Calculated properties

[PET-OMat-S (machine-learned potential)] MgGaNiRu (Pmmm, No. 47): unit cell volume (Z = 1) = 54.85 Å³
[r2SCAN+U] V2O3 (C2/c): unit cell volume (20 atoms) = 202.8 Å³
[DFT-r2SCAN] BaTiSn2O6 (P4mm) (remark: doubtful: it relaxed to a cell whose proportions differ from the given one's by over 8%): unit cell volume = 138.7 Å³, number of formula units Z = 1, volume per atom = 13.87 Å³
[DFT-r2SCAN] PdO2 (Pnnm): unit cell volume = 62.70 Å³, number of formula units Z = 2, volume per atom = 10.45 Å³
[DFT-HSE06] ZnInPS (Pmn21): unit cell volume (Z = 4) = 365.9 Å³
[DFT (LDA)] ZnCu2Sc3 (P4/mmm, No. 123): unit cell volume (6 atoms) = 96.62 Å³, volume per atom = 16.10 Å³
[DFT-PBEsol] CoTi (Pm-3m, No. 221): unit cell volume (Z = 1) = 25.42 Å³
[DFT-HSE06] delafossite AlAgO2 (R-3m, No. 166): unit cell volume (hexagonal axes) = 132.4 Å³, number of formula units Z = 3
[PET-OMAD-S (machine-learned potential)] YTe (P-6m2, No. 187): unit cell volume (Z = 1) = 56.57 Å³
[HSE12s] Ni5Rh3 (I-4m2, No. 119) (remark: doubtful: the cell isn't fully relaxed): unit cell volume (Z = 2) = 205.8 Å³, volume per atom = 12.87 Å³
[DFT-r2SCAN] Th2C7 (P-3m1): unit cell volume (Z = 1) = 117.2 Å³, volume per atom = 13.02 Å³
[PBE+D3(BJ)] MgNa4Te2BrCl (I4mm, No. 107): unit cell volume (Z = 2) = 469.0 Å³
[DFT-r2SCAN] TaAlO4 (C2/m, No. 12): unit cell volume = 282.0 Å³, number of atoms in the cell = 24
[DFT-r2SCAN] IrKS2 (R3m, No. 160): unit cell volume (hexagonal axes) = 242.8 Å³, number of formula units Z = 3, volume per atom = 20.23 Å³
[PET-MAD-S 1.6+D3(BJ) (machine-learned potential)] monoclinic KO3Cl: unit cell volume (Z = 2) = 165.9 Å³
[r2SCAN+U+rVV10] CoLiNaCl4 (C2, No. 5): unit cell volume (Z = 2) = 311.2 Å³